DFT results

Crystal	Symmetry	Method	Result
K2PaBr2Cl4	#139	r2SCAN+rVV10	abs(m_spin) on Pa (SOC) 0.84 μ_B; total spin magnetic moment with spin-orbit coupling 0.94 μB per formula unit
Hf2MnGa3	P63/mmc	DFT-r2SCAN	abs(m_spin) on Mn (SOC) 3.36 μ_B
MnAu2Zn3	Cmmm	DFT-r2SCAN	abs(m_spin) on Mn (SOC) 3.94 μ_B
FeNi6Au intermetallic	#123	DFT-r2SCAN	abs(m_spin) on Fe (SOC) 3.13 μ_B; abs(m_spin) on Ni (SOC) 0.76 μ_B; total spin magnetic moment with spin-orbit coupling 7.20 μB per formula unit
Ra2CuPoO6	I4/mmm	DFT-r2SCAN	abs(m_spin) on Cu (SOC) 0.53 μ_B
Li2Ag3PuO6 (lithium silver plutonium oxide)	#12	r2SCAN+U	abs(m_spin) on Pu (SOC) 1.20 μ_B; total spin magnetic moment with spin-orbit coupling 0.97 μB per formula unit
Cs2AmTe3O12	#166	DFT-r2SCAN	abs(m_spin) on Am (SOC) 4.39 μ_B
K3Tl3CoO8	R-3m	DFT-r2SCAN	abs(m_spin) on Co (SOC) 0.92 μ_B; total spin magnetic moment with spin-orbit coupling 1.00 μB per formula unit
CuTa2O6	P42/mnm	DFT-r2SCAN	abs(m_spin) on Cu (SOC) 0.72 μ_B; total spin magnetic moment with spin-orbit coupling 1.00 μB per formula unit
Fe2NiPt4Cu intermetallic	#99	DFT-r2SCAN	abs(m_spin) on Fe (SOC) 3.29 μ_B; abs(m_spin) on Ni (SOC) 1.01 μ_B; total spin magnetic moment with spin-orbit coupling 8.62 μB per formula unit
Yb2Be2NiSi2O10	#14	r2SCAN+U	abs(m_spin) on Yb (SOC) 0.85 μ_B; abs(m_spin) on Ni (SOC) 1.69 μ_B; total spin magnetic moment with spin-orbit coupling 0.18 μB per formula unit
RbFeTeO6	#149	r2SCAN+U	abs(m_spin) on Fe (SOC) 2.76 μ_B; total spin magnetic moment with spin-orbit coupling 3.00 μB per formula unit
Ac3Ru2O10 (actinium ruthenium oxide)	#12	DFT-r2SCAN	abs(m_spin) on Ru (SOC) 0.96 μ_B
Cu2RhTeO6	#2	DFT-r2SCAN	abs(m_spin) on Cu (SOC) 0.38 μ_B; total spin magnetic moment with spin-orbit coupling 0.99 μB per formula unit
FeHfBr6 (iron hafnium bromide)	#15	r2SCAN+U+rVV10	abs(m_spin) on Fe (SOC) 3.63 μ_B
InRhPuO6 (indium rhodium plutonium oxide)	#163	DFT-r2SCAN	abs(m_spin) on Pu (SOC) 2.06 μ_B
MnPaO3 (manganese protactinium oxide)	#167	r2SCAN+U	abs(m_spin) on Mn (SOC) 3.97 μ_B; abs(m_spin) on Pa (SOC) 0.66 μ_B; total spin magnetic moment with spin-orbit coupling 4.05 μB per formula unit
Rh2NiSb	I4/mmm	DFT-r2SCAN	abs(m_spin) on Ni (SOC) 0.77 μ_B
HfCoZnAl intermetallic	#216	DFT-r2SCAN	abs(m_spin) on Co (SOC) 1.10 μ_B
Cu2AmO2(PO4)2	#12	DFT-r2SCAN	abs(m_spin) on Cu (SOC) 0.69 μ_B; abs(m_spin) on Am (SOC) 2.46 μ_B
CsNaPuF6 (cesium sodium plutonium fluoride)	#163	DFT-r2SCAN	abs(m_spin) on Pu (SOC) 3.33 μ_B; total spin magnetic moment with spin-orbit coupling 3.83 μB per formula unit
PuSbCl6	#148	r2SCAN+rVV10	abs(m_spin) on Pu (SOC) 4.54 μ_B; total spin magnetic moment with spin-orbit coupling 4.85 μB per formula unit
Ac2MgNbO6 (actinium magnesium niobium oxide)	#14	DFT-r2SCAN	abs(m_spin) on Nb (SOC) 0.43 μ_B; total spin magnetic moment with spin-orbit coupling 1.00 μB per formula unit
Hg2MoF5 (mercury molybdenum fluoride)	#12	r2SCAN+U	abs(m_spin) on Mo (SOC) 1.14 μ_B
Li5PtO4 (lithium platinum oxide)	#2	DFT-r2SCAN	abs(m_spin) on Pt (SOC) 0.33 μ_B
Ni3Mo2O8(TeO3)	#12	r2SCAN+U	abs(m_spin) on Ni (SOC) 1.69 μ_B
Mg3MnTe4 (magnesium manganese telluride)	#115	r2SCAN+rVV10	abs(m_spin) on Mn (SOC) 4.37 μ_B
La4MnSn8 intermetallic	#25	DFT-r2SCAN	abs(m_spin) on Mn (SOC) 3.82 μ_B
CePt3Be2 intermetallic	#191	DFT-r2SCAN	abs(m_spin) on Ce (SOC) 0.91 μ_B
Li2Cu2NpSe4	C2/m	DFT-r2SCAN	abs(m_spin) on Np (SOC) 2.93 μ_B
KTl2VF6 (potassium thallium vanadium fluoride)	#14	r2SCAN+U	abs(m_spin) on V (SOC) 1.53 μ_B; total spin magnetic moment with spin-orbit coupling 2.00 μB per formula unit
Mn4NiAuN2 (manganese nickel gold nitride)	#187	DFT-r2SCAN	abs(m_spin) on Mn (SOC) 3.26 μ_B; abs(m_spin) on Ni (SOC) 0.47 μ_B